| crystal | space group | system | theory | remark | result |
|---|---|---|---|---|---|
| Hf-Ni-Cu-Al compound Hf2Ni3CuAl2 | P3m1 | Fe at the Ni position (next to 3 Al, 1 Cu, 4 Hf and 3 Ni), 16.7% Fe | LDA | - | DOS within ~0.4 eV of EF 0.625 states/eV per atom |
| Ti-V-Au compound Ti5VAu2 | P-4m2 | - | PBEsol | without LO-TO splitting | highest-frequency Γ mode without LO–TO splitting 334 cm-1 |